DFT results

At the r2SCAN level, BiTiNbO6 in #163 shows an elastic constant (C11) of 299 GPa, an elastic constant (C12) of 137 GPa, an elastic constant (C13) of 100 GPa, an elastic constant (C33) of 173 GPa, an elastic constant (C44) of 73.6 GPa and an elastic constant (C15) of 24.7 GPa.
At the r2SCAN level, V3Co2Pt3 in #47 shows an electrons per atom (filled shells, V 3d) of 3.9, a band centre from the Fermi level (filled shells, V 3d) of -2.06 eV, an electrons per atom (filled shells, Co 3d) of 7.8, a band centre from the Fermi level (filled shells, Co 3d) of -2.24 eV, an electrons per atom (filled shells, Pt 5d) of 8.9 and a band centre from the Fermi level (filled shells, Pt 5d) of -4.41 eV.